## tetragonal CuIr (P4/nmm)
r2SCAN results
unit cell volume: 52.07 Å³
number of formula units Z: 2
volume per atom: 13.02 Å³

## tetragonal ZnCrTa2 (P4/mmm)
AM05 results
unit cell volume (4 atoms): 59.80 Å³

## hexagonal CuAgCo2 (P-6m2)
WC results
unit cell volume: 49.81 Å³
number of formula units Z: 1

## triclinic PuCd3O6 (P-1)
r2SCAN+U results
unit cell volume (Z = 2): 292.6 Å³

## orthorhombic NbP (Cmcm)
vdW-DF3-opt2 results
unit cell volume: 122.5 Å³
number of formula units Z: 4
volume per atom: 15.31 Å³

## tetragonal SnHfO4 (P-4m2)
MACE-MPA-0+D3(BJ) (machine-learned potential) results
unit cell volume: 67.65 Å³
number of atoms in the cell: 6

## cubic MnCaO3
r2SCAN+rVV10 results
remark: not the ground state
unit cell volume (5 atoms): 51.52 Å³
volume per atom: 10.30 Å³

## CaAu4Sb2 (R-3m)
r2SCAN results
unit cell volume (hexagonal axes, 21 atoms): 476.7 Å³

## monoclinic Al10Ni4LuGd (C2/m)
SevenNet-l3i5 (machine-learned potential) results
unit cell volume (32 atoms): 520.0 Å³

## tetragonal Ga2FeTe4 (P-42m)
r2SCAN results
remark: not the ground state
unit cell volume: 215.1 Å³
number of atoms in the cell: 7

## tetragonal SnHgTl2Se4 (I-42m)
r2SCAN results
unit cell volume: 463.8 Å³
number of formula units Z: 2
volume per atom: 28.99 Å³

## triclinic C6H8N10O10 (P-1)
HSE06+D3 results
unit cell volume (34 atoms): 342.8 Å³

## rhombohedral GeO2 (R3)
r2SCAN+rVV10 results
unit cell volume (hexagonal axes, Z = 9): 454.7 Å³
volume per atom: 16.84 Å³

## 4Hb-TaS2
LDA results
unit cell volume (Z = 4): 213.1 Å³

## monoclinic GaIn2P2As (Cm)
PET-OMat-S (machine-learned potential) results
unit cell volume (Z = 2): 305.2 Å³

## ScBN2 (P4/mmm)
PBE results
unit cell volume (4 atoms): 37.43 Å³
volume per atom: 9.358 Å³

## KScV3O5 (P2/m)
r2SCAN+U results
unit cell volume: 459.2 Å³
number of atoms in the cell: 40

## tetragonal TiHf3CN3 (P4/mmm)
HSE06 results
unit cell volume (8 atoms): 90.27 Å³

## trigonal Re2EuO8 (P-3m1)
r2SCAN+rVV10 results
unit cell volume (Z = 1): 175.0 Å³

## monoclinic In2Te3 (C2/m)
r2SCAN+D3(BJ)-ATM results
unit cell volume: 725.0 Å³
number of formula units Z: 4

## tetragonal Zn8AuAg3Ti4 (I4/mmm)
MACE-MPA-0 (machine-learned potential) results
unit cell volume (Z = 2): 518.0 Å³

## hexagonal Zn3Cu2NiSc3 (P-62m)
r2SCAN results
unit cell volume (Z = 1): 142.9 Å³

## CdMnTe2 (Cm)
PBEsol results
unit cell volume: 253.7 Å³
number of formula units Z: 2
volume per atom: 31.71 Å³

## Ba2ZrNbO6 (P4/mmm)
r2SCAN results
unit cell volume: 143.3 Å³
number of formula units Z: 1